Calculated properties

r²SCAN run on ScMo2B4P in No. 187 finished: ΔH_f = -0.68 eV atom⁻¹
r²SCAN run on TiPtP in No. 189 finished: ΔH_f = -1.01 eV atom⁻¹
r²SCAN run on Ca2SnSiTe6 in No. 2 finished: ΔH_f = -0.82 eV atom⁻¹
r2SCAN+rVV10 run on Al3Si4Sb3 in No. 29 finished: ΔH_f = -0.09 eV atom⁻¹
r2SCAN+rVV10 run on NbVPt4 in No. 47 finished: ΔH_f = -0.68 eV atom⁻¹
r²SCAN run on Sc5Mg2 in No. 139 finished: ΔH_f = 0.01 eV atom⁻¹
GGA-PBEsol run on SrCa2NAs in P4/mmm finished: ΔH_f = -1.09 eV atom⁻¹
r2SCAN+rVV10 run on KLuTe2 in No. 166 finished: ΔH_f = -1.57 eV atom⁻¹
RPA@PBEsol run on Pt3Pd in No. 139 (remark: doubtful: it includes the strain energy of another functional's geometry) finished: ΔH_f = -0.04 eV atom⁻¹
AM05 run on Sc2GaAl3 in Pmm2 (remark: doubtful: it includes the strain energy of another functional's geometry) finished: ΔH_f = -0.51 eV atom⁻¹
r2SCAN+rVV10 run on LiSrIn2Br5 in No. 36 finished: ΔH_f = -1.49 eV atom⁻¹
r²SCAN run on TiPd6Zn5 in P2/m finished: ΔH_f = -0.59 eV atom⁻¹
r2SCAN+rVV10 run on Cs3DyY2S6 in No. 12 finished: ΔH_f = -2.18 eV atom⁻¹
OFR2 run on InGa2Al in P4/mmm finished: ΔH_f = 0.15 eV atom⁻¹
r²SCAN run on Pd6Au5Bi in Immm finished: ΔH_f = -0.16 eV atom⁻¹
r2SCAN+U run on Cu2Fe3Sb(PO4)6 in No. 1 finished: ΔH_f = -2.04 eV atom⁻¹
r2SCAN+U run on Ba4CaLaFe6O16 in No. 1 finished: ΔH_f = -2.38 eV atom⁻¹
MACE-MPA-0 (machine-learned potential) run on Y3AuZn2 in No. 123 finished: ΔH_f = -0.54 eV atom⁻¹
r²SCAN run on Ti6ON in No. 163 finished: ΔH_f = -1.30 eV atom⁻¹
r²SCAN run on ZrNi2Si2 in No. 139 finished: ΔH_f = -0.84 eV atom⁻¹
r²SCAN run on Mg2AuGe in Pmmn finished: ΔH_f = -0.32 eV atom⁻¹
r2SCAN+rVV10 run on NbMo2Te6 in P-6m2 finished: ΔH_f = -0.36 eV atom⁻¹
SCAN run on ordered Ga0.2Al0.8N in No. 44 (remark: doubtful: it includes the strain energy of another functional's geometry) finished: ΔH_f = -1.48 eV atom⁻¹
mBEEF run on ZrPdAg in No. 107 (remark: doubtful: it includes the strain energy of another functional's geometry) finished: ΔH_f = -0.55 eV atom⁻¹
r²SCAN run on Sc2Pd3Cu2 in No. 12 finished: ΔH_f = -0.61 eV atom⁻¹
r²SCAN run on CsGdO2 in No. 166 finished: ΔH_f = -2.81 eV atom⁻¹
r2SCAN+rVV10 run on C13H21NO2 in No. 2 finished: ΔH_f = -0.25 eV atom⁻¹
r²SCAN run on LaNdAl2O6 in No. 44 finished: ΔH_f = -3.59 eV atom⁻¹
r²SCAN run on Tl2PdF3Br in No. 38 finished: ΔH_f = -1.48 eV atom⁻¹
vdW-DF-cx run on rhombohedral perovskite PrAlO3 finished: ΔH_f = -3.44 eV atom⁻¹
r²SCAN run on YMg2Sn3 in No. 65 finished: ΔH_f = -0.37 eV atom⁻¹
revPBE run on uraninite (UO2) finished: ΔH_f = -3.10 eV atom⁻¹ [experiment: formation enthalpy -1085 kJ/mol (uraninite, 298.15 K, combustion calorimetry)]